Computed values

hexagonal MoS2 (molybdenum disulfide) [P63/mmc]
functional: PBE
density: 4.00 g/cm³
energy above competing phases: -292 meV/atom
cohesive energy: 5.04 eV/atom
lab value: MoS2 (molybdenite, P63/mmc): density 5.06 g/cm³; MoS2 (molybdenite-2H, P63/mmc): cohesive energy 1488.1 kJ/mol (298 K, enthalpy of atomisation from thermochemical data)

CaRhSi3 [I4mm]
functional: r²SCAN
density: 4.41 g/cm³
energy above competing phases: 11 meV/atom
cohesive energy: 4.95 eV/atom
states at Fermi level: 0.37 per eV per atom

rhombohedral Ti4InB2C2 [R3m]
functional: r²SCAN
energy above competing phases: 30 meV/atom
states at Fermi level: 0.19 per eV per atom

rocksalt lead telluride
functional: PBE
shear modulus (Hill average): 24.38 GPa
Young's modulus (Hill average): 60.50 GPa
elastic constant C11: 105.8 GPa
elastic constant C12: 5.43 GPa
elastic constant C44: 14.35 GPa
lab value: shear modulus 22 GPa (cubic, polycrystal, 293 K), Young's modulus 56.9 GPa, C11 104 GPa (ultrasound velocity), C12 7.64 GPa (single crystal, 303.2 K), C44 13.43 GPa (single crystal, 303.2 K)

BaWO4 [I-42m]
functional: PBE
magnetic moment: 0.0 μB per atom

CuAu-ordered Al0.5Ga0.5As
functional: HSE06
theoretical band gap: 1.9 eV

orthorhombic Ta2O3Cl4 [Pnma]
functional: DD-r²SCANH with spin-orbit coupling
excess of the least direct gap over the band gap by DD-r2SCANH: 0.06 eV

zincblende gallium arsenide [F-43m], -2.4% uniaxial strain parallel to [110]
functional: r²SCAN
energy relative to the unstrained cell: 5.134 meV/atom
uniaxial stress, positive in tension: -3.092 GPa

tetragonal Li5Au5Zn6In4 [I-4]
functional: r²SCAN
density: 9.55 g/cm³
energy above competing phases: 28 meV/atom
cohesive energy: 2.53 eV/atom
states at Fermi level: 0.20 per eV per atom

tetragonal HgI2 (mercuric iodide) [P42/mnm]
functional: r²SCAN+D4
magnetic moment: 0.0 μB per atom

ScGa2AlO6 [R3]
functional: PBEsol
electron effective mass: 0.37 electron masses

trigonal Cd2AsI [P3m1], sheet, 3-layer slab
functional: PET-OMAD-S+D3(BJ) (machine-learned potential)
cleavage energy: 0.4 J/m²

orthorhombic Y3BC3 [Cmcm]
functional: r²SCAN
density: 4.91 g/cm³
energy above competing phases: -29 meV/atom
cohesive energy: 6.50 eV/atom
states at Fermi level: 0.092 per eV per atom

CsSrI3 [Pm-3m]
functional: HSE06
theoretical least direct gap: 4.86 eV

KBa2NPo [P4/mmm]
functional: r²SCAN+rVV10
highest vibration at Γ, without the longitudinal shift: 237 cm⁻¹

hexagonal Th3PaSb5 [P63/mcm]
functional: r²SCAN+rVV10
largest atomic moment: 0.78 μB
magnetisation: 0.05 T
size of the spin polarisation at Fermi level: 23 %
lead of parallel spins over the best other order: 5 meV per magnetic atom